Rb2ZrAt6 (space group Fm-3m) was studied in r2SCAN meta-GGA, where its r2SCAN gap without the coupling equals 1.57 eV.

Ca(OH)₂ (hydrated lime) (space group C2/c) was studied in r2SCAN meta-GGA, where its r2SCAN gap without the coupling equals 5.14 eV.

Within r2SCAN meta-GGA, RbClF4 (space group I4/mcm) is found to have a r2SCAN gap without the coupling of 4.05 eV.

ordered Rb₀.₅K₀.₅BH₄ (space group R3̄m) was studied in r2SCAN meta-GGA, where its r2SCAN gap without the coupling equals 6.51 eV.

ordered SrTe₀.₇₅S₀.₂₅ (space group P2/c) was studied in r2SCAN meta-GGA, where its r2SCAN gap without the coupling equals 2.11 eV.

Within r2SCAN meta-GGA, HgZn₂Se₃ (space group Cc) is found to have a r2SCAN gap without the coupling of 0.91 eV.

Within r2SCAN meta-GGA, TlVCl₆ (space group R3̄) is found to have a r2SCAN gap without the coupling of 0.94 eV.

Within r2SCAN meta-GGA, Sr₈Bi₄OF₂ (space group I4/mmm) is found to have a r2SCAN gap without the coupling of 1.27 eV.

CaTi₂F₁₀ (space group C2) was studied in r2SCAN meta-GGA, where its r2SCAN gap without the coupling equals 4.89 eV.

Within r2SCAN meta-GGA, calcium vanadate fluorapatite (Ca₅V₃O₁₂F) is found to have a r2SCAN gap without the coupling of 4.30 eV.

Within r2SCAN meta-GGA, Ba2MgGe2O7 (space group P-421m) is found to have a r2SCAN gap without the coupling of 4.41 eV.

Within r2SCAN meta-GGA, NaYSn2Br8 (space group P2/m) is found to have a r2SCAN gap without the coupling of 2.89 eV.

Within r2SCAN meta-GGA, HI₃O₈ (space group P2₁/c) is found to have a r2SCAN gap without the coupling of 2.89 eV.

Within r2SCAN meta-GGA, Aurivillius-phase SBT (space group Cmc2₁) is found to have a r2SCAN gap without the coupling of 2.95 eV. In the lab, it shows a band gap of 3.94 eV (photoconductivity).

Within r2SCAN meta-GGA, Cs₂Pd₃S₄ (space group P6₃/mmc) is found to have a r2SCAN gap without the coupling of 1.59 eV.

Within r2SCAN meta-GGA, MgZnS2 (space group P3m1) is found to have a r2SCAN gap without the coupling of 3.05 eV.

Within r2SCAN meta-GGA, SrCaGaGeN (space group P21/m) is found to have a r2SCAN gap without the coupling of 0.20 eV.

Within r2SCAN meta-GGA, KHfS₂F (space group P2₁/m) is found to have a r2SCAN gap without the coupling of 2.19 eV.

Within r2SCAN meta-GGA, Tl₂Mg₂US₆ (space group C2/m) is found to have a r2SCAN gap without the coupling of 1.11 eV.

CsRb₃P₂O₇ (space group C2/m) was studied in r2SCAN meta-GGA, where its r2SCAN gap without the coupling equals 5.25 eV.

LiSrAlF6 (space group P21/c) was studied in r2SCAN meta-GGA, where its r2SCAN gap without the coupling equals 8.36 eV. In the lab, LiSrAlF6 (P-31c) shows an optical gap of 10.4 eV (optical absorption edge).

Within r2SCAN meta-GGA, ordered Cs₀.₅K₁.₅ZnSn (space group Pm) is found to have a r2SCAN gap without the coupling of 0.52 eV.

Within r2SCAN meta-GGA, Y2GeAt2 (space group R-3m) is found to have a r2SCAN gap without the coupling of 0.39 eV.

NaLa₅Se₈ (space group I4̄) was studied in r2SCAN meta-GGA, where its r2SCAN gap without the coupling equals 2.01 eV.